When RbMnSe2 (I-4m2, No. 119) is calculated with DFT (LDA), the magnetic moment per formula unit is 4.01 μB. We ran DFT (r2SCAN) on V2MoSe2Te4 (P3m1, No. 156) (remark: another spin order may be lower) and found that its total magnetic moment per formula unit is 2.00 μB. When MnSb2O6 (P42/mnm) is calculated with r2SCAN+rVV10, the net moment per formula unit is 0.00 μB. We ran DFT (r2SCAN) on Ca3Mg2Al4Si4P2 (C2/m) and found that its total magnetic moment is 0.00 μB per formula unit. When Cu2FeAlO4 (P-3m1, No. 164) is calculated with hybrid DFT (HSE06) (remark: other calculations of this phase find no net moment), the total spin moment is 1.00 μB/formula unit. When HfMoGe (Pnma, No. 62) is calculated with vdW-DF-cx, the net magnetic moment is 0.00 μB per formula unit. When NbSeI3 (C2/c, No. 15) is calculated with r2SCAN+D4, the total spin moment is 0.00 μB/formula unit. We ran TASK on Rb2NaNiF6 (Fm-3m) and found that its magnetic moment is 1.0 μB per formula unit. We ran rVV10+U on U3O8 (P-62m) (remark: other calculations of this phase find no net moment) and found that its magnetic moment is 2.69 μB per formula unit. We ran DFT (r2SCAN) on CaCo2P2 (I4/mmm, No. 139) (remark: the magnetic order is undecided) and found that its magnetic moment per formula unit is 1.41 μB. We ran DFT (r2SCAN) on MnNi14Ge (P4/mmm, No. 123) and found that its net magnetic moment is 12.41 μB per formula unit. We ran DFT (r2SCAN) on β-TeO3 and found that its magnetic moment is 0.00 μB per formula unit. We ran r2SCAN+rVV10 on SrMnBi2 (I4/mmm) and found that its total magnetic moment is 0.00 μB per formula unit. When TiNbCr (Imma, No. 74) is calculated with DFT (r2SCAN), the magnetic moment is 0.00 μB per formula unit. When MnPt (P4/mmm, No. 123) is calculated with DFT (LDA), the magnetic moment is 0.00 μB per formula unit. We ran r2SCAN+rVV10 on Th3Pd5 (P-62m, No. 189) and found that its net moment is 0.00 μB/formula unit.